{"formula": "CsMoReO7", "sg": "Cmc21, orthorhombic", "xc": "r2SCAN+U+rVV10", "G-modulus [GPa]": 16, "Young's modulus of elasticity [GPa]": 43}
{"formula": "L12 PtCu3", "case": "(110) surface, outermost layer PtCu, subsurface 2 Cu and, on the other side, outermost layer 2 Cu, subsurface PtCu", "xc": "r2SCAN", "averaged surface energy E_surf [J/m2]": 1.92, "mean surface stress (fxx + fyy)/2 (tension positive) [N/m]": 1.4}
{"formula": "Lu3Au3Sb4", "sg": "I-43d, cubic", "xc": "r2SCAN", "average on-site IFC (Lu) [N/m]": 74, "average on-site IFC (Au) [N/m]": 119, "average on-site IFC (Sb) [N/m]": 119}
{"formula": "ScIrS3", "sg": "R-3m, rhombohedral", "xc": "r2SCAN+rVV10", "calculated density [g/cm^3]": 5.72, "decomposition energy (negative if stable) [meV/atom]": 135, "E_coh [eV/atom]": 5.44}
{"formula": "LiPrO2", "sg": "P21/c, monoclinic", "case": "Fe_{Li}", "xc": "r2SCAN with HSE06 band edges", "remark": "further charges may be stable", "ZPL (e⁻ capture at q = +2) [eV]": 2.79, "reorganisation energy λ for electron capture by a centre of charge +2 [eV]": 1.04, "⟨ħω⟩ (e⁻ capture, initial q = +2) [meV]": 59, "lower bound on the HR factor for electron capture at charge +2": 17.5, "Eem (radiative e⁻ capture, initial charge +2) [eV]": 1.75}
{"formula": "CaAs2", "sg": "Pnma", "case": "Si substituting for As (7-fold site), 1 in 16", "xc": "LDA", "calculated E_LUMO − E_HOMO [eV]": 0.000}
{"formula": "La2Pt2O5", "sg": "P42/m, tetragonal", "case": "T = 300 K", "xc": "r2SCAN", "phonon frequency below which 50% of the heat is carried [cm⁻¹]": 55, "phonon frequency below which 90% of the heat is carried [cm⁻¹]": 135}
{"formula": "Na2ZnSnS4", "sg": "I-42m, tetragonal", "xc": "PET-MAD-S 1.6 (machine-learned potential)", "formation energy from the elements [eV/atom]": -0.98}
{"formula": "Y8BTe4Se3", "sg": "R-3m, rhombohedral", "xc": "r2SCAN+rVV10", "4d-projected local density of states at the Fermi level per eV per yttrium atom": 0.57, "2p-projected local density of states at the Fermi level per eV per boron atom": 0.072, "5s-projected local density of states at the Fermi level per eV per tellurium atom": 0.003, "5p-projected local density of states at the Fermi level per eV per tellurium atom": 0.071, "4p-projected local density of states at the Fermi level per eV per selenium atom": 0.048}
{"formula": "BaMg2Zn9", "sg": "R-3m", "xc": "r2SCAN", "DOS at the Fermi level [per eV per atom]": 0.26}
{"formula": "BaPdCuAl5", "sg": "Imm2, orthorhombic", "xc": "r2SCAN", "calculated VBM–CBM gap [eV]": 0.00}
{"formula": "VCrPt2", "sg": "Cmmm", "xc": "r2SCAN + SOC", "orbital moment μL of V for spins parallel to the c axis [μ_B]": 0.015, "orbital moment μL of Cr for spins parallel to the c axis [μ_B]": 0.034, "vanadium orbital moment m_orb for S ∥ a [μ_B]": 0.011, "chromium orbital moment m_orb for S ∥ a [μ_B]": 0.039}